DFT results

Cs2KHS2O8 [C2/m, No. 12] was studied in DFT-r2SCAN, where its cell volume (Z = 2) equals 475.4 Å³.
Within DFT-PBE, Mg3Bi2 [C2/m, No. 12] is found to have a cell volume (Z = 2) of 285.1 Å³.
Within PET-OMat-S (machine-learned potential), GaAlSb2 [Ima2, No. 46] is found to have a cell volume (32 atoms) of 964.5 Å³.
Within PET-OMat-S (machine-learned potential), Y4Hf3ZrP4 [C2/m, No. 12] is found to have a cell volume (24 atoms) of 496.3 Å³ and a volume per atom of 20.68 Å³.
Within DFT-r2SCAN, A15 Nb3Al is found to have a cell volume (Z = 2) of 139.3 Å³ and a volume per atom of 17.41 Å³.
YCo2Si2 [I4/mmm, No. 139] was studied in DFT-PBEsol, where its cell volume equals 142.1 Å³ and its number of formula units Z equals 2.
B6PBi3Sb2 [P3m1, No. 156] was studied in DFT (LDA), where its cell volume (12 atoms) equals 215.3 Å³ and its volume per atom equals 17.94 Å³.
Within DFT-PBE, LaMg2Ni [Cmcm] is found to have a cell volume of 360.2 Å³ and a number of atoms in the cell of 16.
Within DFT-PBEsol, La4PtSeTe2 [Imma] is found to have a cell volume (32 atoms) of 963.2 Å³.
ZnAlN [Pm, No. 6] was studied in DFT-r2SCAN, where its cell volume (Z = 26) equals 941.5 Å³.
Within DFT-HSE06, TiV2CN2 [I4/mmm, No. 139] is found to have a cell volume (12 atoms) of 106.4 Å³ and a volume per atom of 8.864 Å³.
Within DFT-r2SCAN, MoSiC2 [P3m1, No. 156] is found to have a cell volume (Z = 2) of 92.34 Å³.
Within r2SCAN+U, CaFeTeO6 [P312, No. 149] is found to have a cell volume (9 atoms) of 114.0 Å³ and a volume per atom of 12.67 Å³.
Sr2Pt4In3 [Cmce, No. 64] was studied in DFT-r2SCAN, where its cell volume (36 atoms) equals 778.0 Å³ and its volume per atom equals 21.61 Å³.
Ti3Te2 [I4/mmm, No. 139] was studied in optB86b-vdW, where its cell volume equals 215.9 Å³ and its number of atoms in the cell equals 10.
KPtO2 [Cmcm, No. 63] was studied in DFT-r2SCAN, where its cell volume equals 308.8 Å³ and its number of formula units Z equals 4.
Within DFT-r2SCAN, IrCo [R-3m, No. 166] is found to have a cell volume (hexagonal axes) of 76.96 Å³ and a number of formula units Z of 3.
Co3Cu3Sn2 [Pmm2, No. 25] was studied in DFT-PBEsol, where its cell volume equals 103.5 Å³ and its number of atoms in the cell equals 8.
Within HSE06+D3, Bi3AsTe6 [R3m, No. 160] is found to have a cell volume (hexagonal axes, Z = 3) of 919.5 Å³.
Within BLYP, Cs2CO3 [P21/c, No. 14] is found to have a cell volume of 577.4 Å³ and a number of formula units Z of 4.
Within r2SCAN+D3(BJ), HgBr2 [Cmc21, No. 36] is found to have a cell volume (12 atoms) of 386.7 Å³ and a volume per atom of 32.23 Å³.
Sr3CaAu4As4 [C2/m] was studied in SevenNet-l3i5 (machine-learned potential), where its cell volume equals 598.7 Å³, its number of formula units Z equals 2 and its volume per atom equals 24.95 Å³.
Within DFT-r2SCAN, pyrochlore Pb2Ta2O7 [Fd-3m] is found to have a cell volume of 1237 Å³ and a number of atoms in the cell of 88.
Within DFT-r2SCAN, RbBaPt4 [F-43m, No. 216] is found to have a cell volume of 500.2 Å³ and a number of formula units Z of 4.